Simulation summary

SnZr3C (023) [Cmcm] was studied in DFT (r2SCAN), where its γ_surf equals 1.84 J m-2. C vacancy in C10H8Dy2N4O14S [C2/c] (site 8f at 0.08 0.48 0.09, in equilibrium with the phases into which the crystal would decompose) was studied in r²SCAN+rVV10 with HSE06 band edges, where its E_form (EF at midgap) equals 1.66 eV. The point defect Hf_i in Hf3O3N2 [Cmcm] was studied in r²SCAN with HSE06 band edges (remark: further charges may be stable), where its emission bandwidth at room temperature for hole capture by a center of charge +3 equals 0.57 eV. Conduction electrons in CaSr2O3 [P-3m1] was studied in HSE06 + spin-orbit coupling, where its thermopower at 900 K for a doping level of 1e+18 cm⁻³ equals -660 μV/K, its thermopower at 900 K for a doping level of 1e+19 cm⁻³ equals -462 μV/K, its thermopower at 900 K for a doping level of 1e+20 cm⁻³ equals -268 μV/K and its thermopower at 900 K for a doping level of 1e+21 cm⁻³ equals -102 μV/K.